## MnN2O2 (P-3m1)
CAM-B3LYP results
largest atomic spin magnetic moment: 3.025 μ_B